Computed values

| compound | symmetry | functional | result |
|---|---|---|---|
| AlGa4Sb6Sc | P3m1, trigonal | PBEsol | volume of the conventional unit cell 355.2 Å³; number of atoms in the cell 12; volume per atom 29.60 Å³ |
| InN2Sc | P-4m2, tetragonal | SCAN | cell volume V 60.15 Å³; number of formula units Z 1; volume per atom 15.04 Å³ |
| cubic perovskite O3PbTi | - | TPSS | unit-cell volume 61.15 Å³; number of formula units Z 1; volume per atom 12.23 Å³ |
| zinc-blende ZnSe | F-43m | PET-OMat-S+D3(BJ) (machine-learned potential) | volume of the unit cell (Z = 4) 181.4 Å³; volume per atom 22.68 Å³ |
| Ga2In2PSb3 | C2, monoclinic | PBE | cell volume 486.4 Å³; number of atoms in the cell 16; volume per atom 30.40 Å³ |
| LaO2 | Amm2, orthorhombic | PBEsol | volume of the unit cell 181.2 Å³; number of formula units Z 4 |
| Au3Si | Fm-3m, cubic | PET-OMAD-S (machine-learned potential) | volume of the unit cell (16 atoms) 265.9 Å³ |
| CaBeSi2 | Cmcm | r2SCAN+rVV10 | cell volume V (Z = 4) 268.8 Å³ |